DFT (PBEsol) run on As1 Au3 H3 La3 P2 in #146 finished: conventional cell volume (hexagonal axes) = 626.3 Å³, number of atoms in the cell = 36, volume per atom = 17.40 Å³
vdW-DF2 run on Al1 C2 K1 O6 in #148 finished: conventional cell volume (hexagonal axes) = 355.1 Å³, number of atoms in the cell = 30